Simulation summary

With r2SCAN+rVV10, we obtain for Pd2SnS12 in P-1, No. 2 a volume of the conventional unit cell (Z = 1) of 345.9 Å³.
With r2SCAN, we obtain for ZnInAlSeS3 in P1, No. 1 a volume of the conventional unit cell of 164.8 Å³ and a number of atoms in the cell of 7.